Calculated properties

Formula	Space group	Functional	Result
tetragonal La2SrSe2F4	I4/mmm	SevenNet-0+D3(BJ) (machine-learned potential)	Hill-averaged shear modulus GH 31.18 GPa; VRH Young's modulus 80.56 GPa; elastic stiffness constant C11 113.7 GPa; elastic stiffness constant C12 40.66 GPa; elastic stiffness constant C13 45.59 GPa; elastic stiffness constant C33 91.20 GPa
Sr4Te3	R-3m	r2SCAN+rVV10	bulk modulus K 28 GPa
ZnMoO4	P2/c	PBEsol	minimum optical phonon frequency ω_min at the Γ point (imaginary modes negative) 91.52 1/cm
orthorhombic intermetallic Ta9W	Cmme	r2SCAN	bulk modulus K 210 GPa